First-principles data

Crystal; Space group; Functional; Result
AsCu2LiS4; I-42m, No. 121; hybrid DFT (HSE06); electron effective mass 0.92 m₀
Cu3Hf2Pd3; R32, No. 155; DFT (r2SCAN); "ε″ (interband, 0.5 eV) 22; ε″ (interband, 0.75 eV) 11; ε″ (interband, 1 eV) 4.0; ε″ (interband, 1.25 eV) 5.2; ε″ (interband, 1.5 eV) 15; ε″ (interband, 2 eV) 27"